r2SCAN+U gives Mo2P4O15 (space group P21/c) a volumetric mass density of 3.13 g/cm^3.
r2SCAN+rVV10 predicts that Cs5Cu3I2Cl6 (space group Cmcm, orthorhombic) has an average Bader charge of Cs of 0.85 e, an average Bader charge of Cu of 0.50 e, an average Bader charge of I of -0.57 e and an average Bader charge of Cl of -0.77 e.
r2SCAN gives Cd2Si2P3Bi (space group C2, monoclinic) an E_form of -0.1 eV atom⁻¹.
r2SCAN predicts that NiAs-type ScTe (wavelength: 633, thickness: 10) has a polarised reflectance contrast ΔR at 633 nm of 11 points.
evGW@r2SCAN predicts that stannite Cu2CdGeTe4 has a computed electronic band gap of 0.3 eV.
r2SCAN+rVV10 predicts that ordered MgSnAs0.5P1.5 (space group C2, monoclinic) (evaluated at temperature T = 600 K) has a third-order force as a percentage of the second-order force for classical thermal displacements of 26, a percentage of the inverse lifetime of heat-carrying phonons due to four-phonon collisions of 15 and a percentage of κ_lat carried by phonon coherences of 2.
r2SCAN+rVV10 predicts that the (100) surface of Ge2SiO6 (space group C2/m, monoclinic) (against: GaAs) has a semilocal ionisation potential IP = E_vac − E_V of 8.86 eV and a semilocal electron affinity χ = E_vac − E_C of 4.73 eV.
r2SCAN predicts that NaTbP2S6 (space group P-1, triclinic) (evaluated at temperature T = 300 K) has a 50% thermal conductivity accumulation frequency of 33 cm⁻¹ and a 90% thermal conductivity accumulation frequency of 129 cm⁻¹.
r2SCAN with HSE06 band edges predicts that a sulfur-site vacancy in Y3GaS6 (space group Cmc21, orthorhombic) (8b site (0.16, 0.03, 0.29)) (remark: further charges may be stable) has a zero-phonon energy for hole capture at a centre of charge +1 of 2.45 eV, a lattice reorganization energy λ (h⁺ capture, initial q = +1) of 0.66 eV, an average vibrational quantum for hole capture by a center of charge +1 of 23 meV, a lower bound to the Huang-Rhys S factor for hole capture at a centre in charge state +1 of 28.8, a classical barrier ΔE_b for non-radiative hole capture in the +1 charge state of 1.19 eV and a peak photon energy emitted if hole capture by the +1 charge state is radiative of 1.78 eV.
HSE06+SOC predicts that WGe2 (space group Pnma) has a 300 K thermoelectric power (TEP) without doping of 4 μV/K, a 600 K thermoelectric power (TEP) without doping of 8 μV/K and a 900 K thermoelectric power (TEP) without doping of 6 μV/K.
WC predicts that BaAlCu2 (space group R3m) has a density of states N(E) averaged over approximately E_F ± 0.2 eV of 0.718 states/eV per atom and an average electron speed at the Fermi level of 4.500 10⁵ m/s.
PBEsol gives AgIn (space group I41/amd) a resistivity–mean free path product in the basal plane of 8.710 10⁻¹⁶ Ω m² and a c-axis resistivity–mean free path product of 8.750 10⁻¹⁶ Ω m².
r2SCAN predicts that Ti4Rh5Al (space group P4/mmm) has an elastic constant C11 of 293 GPa, an elastic constant C12 of 144 GPa, an elastic constant C13 of 177 GPa, an elastic constant C33 of 273 GPa, an elastic constant C44 of 68.9 GPa and an elastic constant C66 of 66.4 GPa.
r2SCAN gives VIr on GaN(0001) an energy per unit interface area of 1.10 J/m^2.
r2SCAN+rVV10 predicts that Mg3ZnSe4 (space group P-43m) has an elastic constant C11 of 69.2 GPa, an elastic constant C12 of 47.0 GPa and an elastic constant C44 of 27.7 GPa.
r2SCAN+rVV10 gives CsAgAl2Cl8 (space group P-3) a main component V_zz of the EFG tensor at Al of 0.061 ×10²¹ V/m², an asymmetry parameter of the electric field gradient at Al of 0.00, an abs(C_Q) for Al of 0.216 MHz and a highest nuclear quadrupole resonance frequency of aluminum of 0.065 MHz.